Calculated properties

## Si₀.₃₅Al₀.₂₆Ca₀.₂₃B₀.₁₆O₁.₅₆ glass
r²SCAN with HSE06's shift results
remark: a learned potential made the glass
calculated optical band gap (Tauc): 6.645 eV
index of refraction at 633 nm: 1.582

## Si₀.₈₁B₀.₁₁Sr₀.₀₈O₁.₈₆₅ glass
r²SCAN with HSE06's shift results
remark: a learned potential made the glass
calculated optical band gap (Tauc): 7.12 eV
index of refraction at 633 nm: 1.489

## amorphous Ta57Ti43 oxide
r²SCAN with HSE06's shift results
remark: a learned potential made the glass
calculated optical band gap (Tauc): 4.26 eV
index of refraction at 633 nm: 2.223